Simulation summary

Task: estimate the DFT-r2SCAN result for GaPtNp (space group P2₁3, cubic) (remark: the magnetic order is undecided).
Answer: net magnetic moment 0.00 μB/atom

Task: estimate the r2SCAN+rVV10 result for GdLi₃H₆ (space group R3̄, rhombohedral) (remark: the magnetic order is undecided).
Answer: net magnetic moment 0.70 μB/atom

Task: estimate the r2SCAN+rVV10 result for MgI3(SCN) (space group Pmn21).
Answer: net magnetic moment 0.00 μB/atom

Q: What does r2SCAN+U+rVV10 give for Ni₄Li₃O₇ (space group R3, rhombohedral)?
A: The net magnetic moment is 0.07 μB/atom.

Q: What does r2SCAN+D4 give for W₂O₅Cl₂ (space group Fmm2, orthorhombic)?
A: The net magnetic moment is 0.00 μB/atom.

Q: What does DFT-PBE give for Mn₃La₃CaI (space group R3̄m, rhombohedral)?
A: The net magnetic moment is 1.22 μB/atom.

Task: estimate the DFT-r2SCAN result for antiperovskite Sr3SnO (space group Pm-3m).
Answer: net magnetic moment 0.00 μB/atom

Task: estimate the DFT-r2SCAN result for RhY₄LiSi₄ (space group P2₁/m, monoclinic).
Answer: net magnetic moment 0.06 μB/atom

Task: estimate the DFT-PBE result for double perovskite YBa₂SbO₆ (space group Fm3̄m, cubic).
Answer: net magnetic moment 0.00 μB/atom

Q: What does DFT-PBE give for perovskite lanthanum vanadite (space group Pnma, orthorhombic) (ferromagnetic (010) planes stacked antiferromagnetically)?
A: The net magnetic moment is 0.00 μB/atom.

Task: estimate the DFT-r2SCAN result for Cu₂Re₃Ti₂ (space group I4/mmm, tetragonal).
Answer: net magnetic moment 0.00 μB/atom